First-principles data

Formula  Space group  Method  Result
SrMg<sub>6</sub>In<sub>2</sub>  P4/mmm, tetragonal  PBEsol  unit cell volume (Z = 1) 228.3 Å³; volume per atom 25.37 Å³
cobalt phosphoselenide  Pmn2<sub>1</sub>, orthorhombic  PBEsol  conventional cell volume 86.61 Å³; number of atoms in the cell 6
Ba<sub>2</sub>TlPCl<sub>2</sub>  P-6m2, hexagonal  MACE-MPA-0 (machine-learned potential)  volume of the conventional unit cell 216.9 Å³; number of formula units Z 1; volume per atom 36.15 Å³
ScHf<sub>3</sub>N<sub>4</sub>  Cmmm, orthorhombic  PET-OMat-S (machine-learned potential)  unit cell volume 185.6 Å³; number of formula units Z 2
niobium dioxyfluoride  Cc, monoclinic  SevenNet-0+D3(BJ) (machine-learned potential)  conventional cell volume 240.8 Å³; number of formula units Z 4
ordered Sr<sub>1.5</sub>Ca<sub>0.5</sub>Pd<sub>2</sub>In  P1, triclinic  LDA  unit cell volume 233.2 Å³; number of atoms in the cell 10
Ni<sub>2</sub>SeO  Fmmm, orthorhombic  r²SCAN  unit cell volume 440.9 Å³; number of formula units Z 8
PbMnOsO<sub>6</sub>  P-31c, trigonal  r²SCAN+U  conventional cell volume (Z = 2) 236.3 Å³
Ir<sub>3</sub>Al<sub>4</sub>  R-3m, rhombohedral  r²SCAN  unit cell volume (hexagonal axes, 21 atoms) 310.8 Å³
indium metaphosphate  Cc, monoclinic  HSE06  conventional cell volume (Z = 4) 707.2 Å³
CsLiSnAs2  I-4m2  r²SCAN+rVV10  volume of the conventional unit cell (Z = 2) 277.4 Å³; volume per atom 27.74 Å³
CdHg<sub>4</sub>Se<sub>2</sub>Te<sub>3</sub>  Cm, monoclinic  PBEsol  unit cell volume 645.0 Å³; number of formula units Z 2
Sr<sub>6</sub>IrZn  C2/m, monoclinic  r²SCAN+rVV10  unit cell volume 705.0 Å³; number of atoms in the cell 16
MgLaGa<sub>4</sub>  F-43m, cubic  HSE12  unit cell volume (24 atoms) 499.0 Å³
WOs<sub>8</sub>Pd  Amm2, orthorhombic  r²SCAN  unit cell volume 284.4 Å³; number of atoms in the cell 20
NbZrTa<sub>2</sub>Si<sub>2</sub>  Fmm2, orthorhombic  LDA  volume of the unit cell (Z = 4) 387.6 Å³; volume per atom 16.15 Å³
CsBi2F7  Cmmm  SevenNet-0 (machine-learned potential)  volume of the conventional unit cell 406.1 Å³; number of atoms in the cell 20; volume per atom 20.31 Å³
Cs<sub>3</sub>NaAu<sub>2</sub>AsP  Pm, monoclinic  PET-MAD-S 1.6 (machine-learned potential)  cell volume V 297.0 Å³; number of formula units Z 1
NbGa  P2<sub>1</sub>/m, monoclinic  AM05  cell volume (Z = 2) 65.02 Å³
K2Al2S3Te  C2  r²SCAN  volume of the unit cell (16 atoms) 448.6 Å³; volume per atom 28.04 Å³
Pb<sub>2</sub>STe  R3m, rhombohedral  HSE06  conventional cell volume (hexagonal axes) 385.8 Å³; number of formula units Z 3; volume per atom 32.15 Å³
Mn5Si3-type Y<sub>5</sub>Si<sub>3</sub>  -  PBE+D3  unit cell volume 381.3 Å³; number of formula units Z 2
Pd<sub>2</sub>PtB<sub>2</sub>  C2, monoclinic  PBEsol  unit cell volume (Z = 4) 238.2 Å³
η-AuSn<sub>4</sub>  Ccce, orthorhombic  PBEsol  unit cell volume 498.0 Å³; number of atoms in the cell 20